DFT results

DFT (LDA) predicts that the (100) facet of MgPb4Se5 (C2/m) (12.2 Å film) has a calculated band gap of 0.92 eV.
DFT (r2SCAN) predicts that dravite (NaMg3Al6Si6O18(BO3)3(OH)4) has a gap slope with pressure of 45.4 meV/GPa, a calculated gap slope with log volume of -5.47 eV, a calculated least direct gap slope with log volume of -5.32 eV and a hydrostatic bulk modulus of 121 GPa.
DFT (r2SCAN) gives Ti2Ru5B4 (Pbam) a resistivity times mean free path along worst axis of 41.7 ×10⁻¹⁶ Ω m².
DFT (LDA) gives RuGaH6 (R-3) a magnetic moment of 0.11 μB/atom.
DFT (r2SCAN) gives TlPrMo2O8 (P4/nnc) (at 300 K) a lattice thermal conductivity within one 100 nm grain (a) of 1.0 W/(m K), a lattice thermal conductivity within one 100 nm grain (b) of 1.0 W/(m K) and a lattice thermal conductivity within one 100 nm grain (c) of 1.2 W/(m K).
r2SCAN with HSE06 band edges gives Ag in an interstitial position in ZrO2 (zirconium oxide) (P4_2/nmc) (remark: further charges may be stable) an emission width at 300 K (electron capture at charge +2) of 0.65 eV.
DFT-PBEsol predicts that K2HfCl2I4 (C2/m) (remark: doubtful) has an electron effective mass of 1.02 m_e.
DFT-PBEsol predicts that the (100) facet of Li3NbO4 (trilithium niobate) (I4/mmm) (6.1 Å film) has a calculated smallest direct gap of 1.742 eV.
r2SCAN+rVV10 predicts that B1 manganous oxide has a formation energy of -1.92 eV/atom. Measurements on it find a formation enthalpy of -385 kJ/mol, or -2 eV/atom (cubic, 298 K).
DFT (r2SCAN) gives Ba2MgRh2 (Immm) an absorption of a small sphere in water (400 to 700 nm) of 16 μm²/μm³ and an absorption of a small sphere in water (700 to 1350 nm) of 5.6 μm²/μm³.
DFT (r2SCAN) gives MgNi4Zn5 (P4/mmm) a resistivity times mean free path along worst axis of 19.5 ×10⁻¹⁶ Ω m².
hybrid DFT (HSE06) gives Tl2TiW3O12 (C2) a calculated band gap of 4.23 eV.
GAM predicts that LaAg3Al2 (P6/mmm) has a density of states within about 0.2 eV of the Fermi level of 0.656 states/eV per atom.
r2SCAN+rVV10 gives TaMo2Te6 (C2/m) an elastic constant (C46) of 15.2 GPa.
DFT (r2SCAN) predicts that Sc3MoC3 (Cmcm) has an interband ε2 (3 eV) of 11 and an interband ε2 (5 eV) of 8.2.
MACE-MPA-0 (machine-learned potential) predicts that KNaPuCl6 (Cm) (+1% biaxial strain in the (001) plane) has an energy relative to the unstrained cell of 0.219 meV/atom and a mean in-plane stress, positive in tension of 0.102 GPa.
r2SCAN+rVV10 predicts that Pm-3m TiRe(100) grown on Fm-3m Cu(111), coincidence cell 3 has a work of separation of 4.18 J/m², a shortest distance across of 2.54 Å and a contact potential of -0.243 eV.
r2SCAN and r2SCAN+rVV10 gives C5H11KO8S (P2_1) (remark: signs depend on the cell's orientation) an ions' part of the Pockels coefficient (r32) of -0.33 pm/V, an ions' part of the Pockels coefficient (r12) of 0.05 pm/V, an ions' part of the Pockels coefficient (r63) of 0.25 pm/V, an ions' part of the Pockels coefficient (r41) of -0.05 pm/V, an ions' part of the Pockels coefficient (r22) of 0.00 pm/V and an ions' part of the Pockels coefficient (r61) of -0.15 pm/V.
r2SCAN+U predicts that FrCuVF6 (Imma) has an effective density of valence states at 300 K of 2.8e+20 per cm³, a distance to the next valence band of its spin of 0.07 eV and a distance to the valence top of the other spin of 0.77 eV.
DFT (r2SCAN) predicts that RbPbPaO5 (C2/c) has an electron mass (at 13° from [101]) of 0.71 m_e, an electron mass (along b) of 1.2 m_e and an electron mass (at 9° from [10−1]) of 1.2 m_e.
r2SCAN+rVV10 gives silicon hafnium lead oxide glass (Hf/(Si+Hf+Pb) = 0.29, Pb/(Si+Hf+Pb) = 0.14) (remark: a learned potential made the glass) a Cahill-Pohl minimum thermal conductivity at 300 K of 0.78 W/(m K), a Cahill-Pohl minimum thermal conductivity at high temperature of 0.84 W/(m K), a longitudinal speed of sound of 4.15 km/s and a transverse speed of sound of 2.43 km/s.
DFT (r2SCAN) predicts that MgZn2-type HfAl2 has a colour CIELAB (L*) of 79, a colour CIELAB (a*) of -1, a colour CIELAB (b*) of 0.00 and a colour CIELAB (C*) of 1.
DFT (r2SCAN) predicts that the (001) facet of Cu2CoSiS4 (I-42m) (terminated by half a layer of Cu, with 2 S beneath) has a tensile surface stress averaged over directions of -0.4 N/m.
PBE0 gives a vacancy–In defect pair (V_{Ga}–In_{Ga}) in beta-gallia (remark: In_Ga–v_Ga(-3) may not be converged; In_Ga–v_Ga can rearrange into a lower defect) a transition level above valence band (-2/-3) of 2.68 eV.